DFT-r2SCAN predicts that Mg8AgAl2 [Immm] has a cell volume V (22 atoms) of 456.9 Å³ and a volume per atom of 20.77 Å³.
r2SCAN+rVV10 predicts that BaAu2(SO4)2 [Ccce] has a volume of the unit cell (Z = 4) of 780.0 Å³ and a volume per atom of 15.00 Å³.
PW91 predicts that GeSn5N8 [F-43m] has a unit cell volume of 732.6 Å³ and a number of atoms in the cell of 56.
DFT-r2SCAN gives TiMnRu2 [Fm-3m] a volume of the conventional unit cell of 223.7 Å³ and a number of atoms in the cell of 16.
DFT-PBEsol predicts that Cu2Ga4As2Se3S [C2] has a volume of the conventional unit cell of 512.0 Å³, a number of formula units Z of 2 and a volume per atom of 21.33 Å³.
PET-OMat-S (machine-learned potential) predicts that CaYb [Pmmn] (remark: doubtful: it relaxed to a cell whose proportions differ from the given one's by over 8%) has a volume of the conventional unit cell (Z = 4) of 280.0 Å³ and a volume per atom of 35.00 Å³.
DFT-PBEsol gives Y2Mn3NiSi4 [P-4m2] a cell volume V of 149.2 Å³ and a number of atoms in the cell of 10.
HSE12s+SOC gives LaAu [P63/mmc] a volume of the conventional unit cell (4 atoms) of 122.5 Å³.
PET-OMat-S (machine-learned potential) predicts that Zn6S2SeTe3 [P3m1] has a cell volume V (Z = 1) of 304.4 Å³.
DFT-r2SCAN predicts that NaLaCu2P2 [P63/mmc] has a unit cell volume of 229.3 Å³, a number of atoms in the cell of 12 and a volume per atom of 19.11 Å³.
MACE-MPA-0 (machine-learned potential) gives BaZnSi [P63/mmc] a unit cell volume of 164.5 Å³ and a number of formula units Z of 2.
DFT-PBEsol gives SrCa2I6 [P-6] a conventional cell volume (9 atoms) of 305.9 Å³ and a volume per atom of 33.99 Å³.
r2SCAN+rVV10 gives CuAlS2 [P3m1] a unit cell volume (Z = 1) of 65.12 Å³ and a volume per atom of 16.28 Å³.
DFT-r2SCAN predicts that TiNb5C6 [C2/m] has a conventional cell volume (Z = 2) of 265.7 Å³.
r2SCAN+rVV10 predicts that YbZn2Sb2 [P-3m1] has a unit cell volume (Z = 1) of 122.8 Å³.
DFT-r2SCAN predicts that HfZrTi2O8 [Pmm2] has a unit-cell volume (12 atoms) of 126.2 Å³ and a volume per atom of 10.52 Å³.